Computed values

We ran HSE06 on Pt₅SnSi (platinum tin silicide) (space group P4/mmm) and found that its theoretical band gap with SOC is 0.00 eV. We ran HSE06 on NiSiSb (space group P2₁/c) and found that its theoretical band gap with SOC is 0.00 eV. When a statistically disordered mixed crystal of AgIn₀.₁₂₅Ga₀.₈₇₅Se₂ (space group I4̄2d) is calculated with HSE06, the theoretical band gap with SOC is 1.33 eV and the theoretical bandgap bowing coefficient b is 0.13 eV. When Ag₆AuTe₄ (silver gold telluride) (space group Cm) is calculated with r2SCAN+rVV10, the theoretical band gap with SOC is 0.00 eV. We ran r²SCAN on intermetallic Mg₄PtAu₂ (space group R3̄m) and found that its theoretical band gap with SOC is 0.00 eV. We ran HSE06 on SnRuS (space group P21/c) and found that its theoretical band gap with SOC is 0.00 eV. When intermetallic NiAu₂Bi₄ (space group R3̄m) is calculated with r2SCAN+rVV10, the theoretical band gap with SOC is 0.00 eV. We ran HSE06 on a statistically disordered mixed crystal of WS₁.₂₅₆O₀.₇₄₄ (space group R3m) and found that its theoretical band gap with SOC is 1.71 eV, its theoretical minimum direct band gap over the sampled k-points is 2.72 eV and its theoretical bandgap bowing coefficient b is -0.50 eV.